Computed values

compound & space group & case & functional & remark & result & observed \\
\hline
Ba8As5F & I-4 & holes & r²SCAN+SOC & The undoped crystal's own electrons and holes change the coefficient by 10 μV/K or more up to 10¹⁸ per cm³ at 900 K, and the second set's often at heavier doping and lower temperature too. Those values hang on the gap, and on giving electrons and holes the same relaxation time. r2SCAN usually makes a gap too narrow. HSE06 gives these bands a gap of 1.40 eV & maximum power factor divided by relaxation time at 300 K 6.1 ×10¹⁰ W/(m K² s); maximum power factor divided by relaxation time at 600 K 12 ×10¹⁰ W/(m K² s); maximum power factor divided by relaxation time at 900 K 14 ×10¹⁰ W/(m K² s) & - \\
amorphous Ta61Mg39 oxide & - & - & r2SCAN meta-GGA & a learned potential made the glass & dielectric constant κ (static) 16.155 & - \\
sodium bromate & P2$_1$3, no. 198 & - & GGA-PBE & - & low-frequency dielectric constant 6.4 & static permittivity 5.7 (298 K, constant stress, at 1 kHz) \\
Mg2ScPd9 & R-3m & at 8 GPa & r2SCAN meta-GGA & - & change in cell volume -4.878 % & - \\
Sc$_3$SBr$_4$Cl$_3$ & P3m1, no. 156 & - & r²SCAN+rVV10 shifted to the HSE06 gap & - & refractive index in the long-wavelength limit 2.01; ε$_∞$ 4.05; real refractive index (589 nm) 2.09; long-wavelength Δn 0.091; Δn(589 nm) 0.109; Abbe number V$_d$ 19 & - \\
LiPtBr$_4$ & P2$_1$/c, no. 14 & - & r²SCAN+rVV10 & - & net magnetic moment μ 0.00 μB/atom & - \\
Mg2Ru12P7 & P-6 & - & r2SCAN meta-GGA & - & unscreened intraband plasma energy 0.98 eV; minimum principal-axis bare plasma energy ħω_p,min 0.84 eV; lowest plasmon frequency 23.37 eV; solar absorptivity of the opaque material 45 %; T$_{lum}$ (film thickness 10 nm) 18 %; spectral width of the hyperbolic regime 0.00 eV & - \\
TiNb$_2$P & Cmcm, no. 63 & - & r2SCAN meta-GGA & - & volume 16.4 A^3/atom & - \\
Ta3Ru & Fm-3m & (110) surface & r2SCAN meta-GGA & - & workfunction 4.59 eV & - \\
CuAl2 on 6H-SiC(000-1) & - & - & r2SCAN meta-GGA & - & interfacial energy 1.46 J m-2 & - \\
Cs$_2$KCu$_2$F$_7$ & I4/mmm, no. 139 & - & HSE06 hybrid DFT & - & max. abs. magnetic moment per Cu atom (within atomic spheres) 0.83 μ_B & - \\
Zn$_2$SnGeAs$_4$ & I$\bar{4}$, no. 82 & - & r2SCAN meta-GGA & - & V$_{zz}$ at the As nucleus -17.0 ×10²¹ V/m²; electric field gradient asymmetry η at the arsenic nucleus 0.70; As quadrupolar coupling magnitude 128 MHz; highest pure quadrupole resonance frequency of arsenic 68.9 MHz & - \\
Sr$_2$Mg(BO$_3$)$_2$ & R$\bar{3}$m, no. 166 & electron carriers & r²SCAN+SOC & - & Seebeck coefficient S at T = 300 K and doping concentration 1e+18 cm⁻³ -415 uV/K; Seebeck coefficient S at T = 300 K and doping concentration 1e+19 cm⁻³ -224 uV/K; Seebeck coefficient S at T = 300 K and doping concentration 1e+20 cm⁻³ -75 uV/K & - \\
Sc$_4$Si$_3$GeO$_{14}$ & P1, no. 1 & - & GGA-PBEsol & - & ΔE$_f$ -3.10 eV atom⁻¹ & - \\
Y$_6$NiTe$_5$ & C2/m, no. 12 & - & r²SCAN+rVV10 & - & C44 41.6 GPa; C55 43.2 GPa; C66 35.4 GPa; C15 -9.5 GPa; C25 10.6 GPa; C35 0.0 GPa & - \\
Rh$_3$InAl$_2$ & P4/mmm, no. 123 & - & r2SCAN meta-GGA & - & B$_0$ 195 GPa & - \\